Calculated properties

r2SCAN with HSE06 band edges predicts that a vanadium-on-scandium antisite in orthorhombic scandium orthovanadate (Cmcm, orthorhombic) (in the growth regime where the defect forms most readily) (remark: further charges may be stable) has a formation energy with Fermi level in mid gap of -0.04 eV. MACE-MPA-0 (machine-learned potential) predicts that Na2MoOBr5 (I4mm) (remark: not the ground state) has a lowest optical phonon at the zone centre (negative if imaginary) of -70.16 cm⁻¹. GGA-PBEsol predicts that rhombohedral YAgOSe (R-3m, rhombohedral) (remark: doubtful) has a mean electronic relative permittivity of 7.364 and a long-wavelength refractive index (mean over directions) of 2.714. r²SCAN predicts that Zn2Ga5Al5 (C2/m) has an absorption of a small sphere in water (400 to 700 nm) of 3.5 μm²/μm³ and an absorption of a small sphere in water (700 to 1350 nm) of 1.3 μm²/μm³. vdW-DF2 predicts that tetragonal Hf-Ru-Sn compound HfRu$_6$Sn (P4/mmm, tetragonal) has a density of states within about 0.2 eV of the Fermi level of 1.356 states/eV per atom. HSE06+D3 gives C16H11BrO (P1) a volume of 10.6 Å³/atom. r2SCAN+rVV10 predicts that trigonal cesium thallium silver bromide Cs$_3$Tl$_2$AgBr$_9$ (P-3m1, trigonal) has a states at the Fermi level of 0.089 per eV per atom. r2SCAN+rVV10 gives AgCu$_2$PS$_4$(010) (Pmn2$_1$) deposited on Mg$_3$Nb$_6$O$_{11}$(10-10) (P-3m1) a work of separation of 1.53 J/m², a shortest distance across of 2.13 Å and an interface dipole of 1.18 eV.